{"formula": "CePt12", "sg": "I4/mmm", "case": "(100) surface", "xc": "PBEsol", "surface energy [J/m2]": 1.67}
{"formula": "Ga1 Ru2 Ti1", "sg": "#123", "xc": "r²SCAN", "mean Bader charge (Ru) [e]": -0.90, "mean Bader charge (Ti) [e]": 1.46, "mean Bader charge (Ga) [e]": 0.33}
{"formula": "Cu4 Si6 Zr3", "sg": "#139", "xc": "r²SCAN", "electrons per atom (filled shells, Zr 4d)": 3.4, "band centre from the Fermi level (filled shells, Zr 4d) [eV]": -2.58, "electrons per atom (filled shells, Cu 3d)": 9.7, "band centre from the Fermi level (filled shells, Cu 3d) [eV]": -4.09, "electrons per atom (filled shells, Si 3p)": 3.0, "band centre from the Fermi level (filled shells, Si 3p) [eV]": -3.72}
{"formula": "Fe1 Pd1 Sb2 Ti2", "sg": "#122", "xc": "r²SCAN", "elastic constant (C11) [GPa]": 186, "elastic constant (C12) [GPa]": 72.4, "elastic constant (C13) [GPa]": 62.5, "elastic constant (C33) [GPa]": 188, "elastic constant (C44) [GPa]": 64.8, "elastic constant (C66) [GPa]": 58.0}
{"formula": "ordered Ga1.5Al0.5Br3", "sg": "#36", "xc": "r2SCAN+rVV10 shifted to the HSE06 gap", "refractive index at 589 nm (along a)": 2.18, "refractive index at 589 nm (along b)": 2.13, "refractive index at 589 nm (along c)": 2.17}
{"formula": "Cu1 Sc1 Se3 Sr1", "sg": "#63", "case": "T/K = 300", "xc": "r²SCAN", "lattice thermal conductivity within one 100 nm grain (a) [W/(m K)]": 2.6, "lattice thermal conductivity within one 100 nm grain (b) [W/(m K)]": 0.93, "lattice thermal conductivity within one 100 nm grain (c) [W/(m K)]": 1.4}
{"formula": "Li2VO2(PO4)", "sg": "Pna21", "case": "at 300 K", "xc": "r²SCAN", "median speed (heat carriers) [km/s]": 3.2}
{"formula": "Ce2 Mg17 Ru4", "sg": "#121", "xc": "r²SCAN", "remark": "metallic, and in good metals electrons carry most of the heat", "bulk over shear modulus": 1.62, "longitudinal sound speed [km/s]": 5.23, "transverse sound speed [km/s]": 3.04, "mean sound speed [km/s]": 3.37, "Debye temperature [K]": 363, "minimum lattice thermal conductivity [W/(m K)]": 0.82}